Calculated properties

r²SCAN+rVV10 gives Pb₇Bi₄Se₁₃ in C2/m, no. 12 a lattice thermal conductivity κa at room temperature from r2SCAN BTE calculations of 0.63 W/m-K, a lattice contribution to the thermal conductivity along b at room temperature (Boltzmann transport, r2SCAN meta-GGA) of 0.94 W/m-K, a c-axis lattice thermal conductivity at room temperature from the Boltzmann transport equation with r2SCAN of 0.37 W/m-K, a mean free path above which phonons carry half of the heat at room temperature (Boltzmann transport, r²SCAN) of 9.4 nm, an isotope-pure κph at room temperature, averaged over directions (BTE, r2SCAN) of 0.65 W/m-K and a four-phonon scattering rate of heat-carrying phonons normalized to their total rate at room temperature (Boltzmann equation, r2SCAN functional) of 12.0 %. r²SCAN+rVV10 gives ordered MgTe₀.₅S₀.₅ in I4̄2d, no. 122 a lattice thermal conductivity κa at room temperature from r2SCAN BTE calculations of 8.57 W/m-K, a lattice contribution to the thermal conductivity along b at room temperature (Boltzmann transport, r2SCAN meta-GGA) of 8.57 W/m-K, a c-axis lattice thermal conductivity at room temperature from the Boltzmann transport equation with r2SCAN of 8.22 W/m-K, a mean free path above which phonons carry half of the heat at room temperature (Boltzmann transport, r²SCAN) of 139.7 nm, an isotope-pure κph at room temperature, averaged over directions (BTE, r2SCAN) of 8.78 W/m-K and a four-phonon scattering rate of heat-carrying phonons normalized to their total rate at room temperature (Boltzmann equation, r2SCAN functional) of 10.1 %. r²SCAN predicts that LiNb₃O₈ in P2₁/c, no. 14 has a lattice thermal conductivity κa at room temperature from r2SCAN BTE calculations of 2.41 W/m-K, a lattice contribution to the thermal conductivity along b at room temperature (Boltzmann transport, r2SCAN meta-GGA) of 3.43 W/m-K, a c-axis lattice thermal conductivity at room temperature from the Boltzmann transport equation with r2SCAN of 2.35 W/m-K, a mean free path above which phonons carry half of the heat at room temperature (Boltzmann transport, r²SCAN) of 23.4 nm, an isotope-pure κph at room temperature, averaged over directions (BTE, r2SCAN) of 2.70 W/m-K and a four-phonon scattering rate of heat-carrying phonons normalized to their total rate at room temperature (Boltzmann equation, r2SCAN functional) of 6.7 %. r²SCAN+rVV10 predicts that Sr₁₄Sn₃As₁₂ in R3, no. 146 has a lattice thermal conductivity κa at room temperature from r2SCAN BTE calculations of 1.02 W/m-K, a lattice contribution to the thermal conductivity along b at room temperature (Boltzmann transport, r2SCAN meta-GGA) of 1.02 W/m-K, a c-axis lattice thermal conductivity at room temperature from the Boltzmann transport equation with r2SCAN of 0.96 W/m-K, a mean free path above which phonons carry half of the heat at room temperature (Boltzmann transport, r²SCAN) of 26.4 nm, an isotope-pure κph at room temperature, averaged over directions (BTE, r2SCAN) of 1.00 W/m-K and a four-phonon scattering rate of heat-carrying phonons normalized to their total rate at room temperature (Boltzmann equation, r2SCAN functional) of 5.6 %.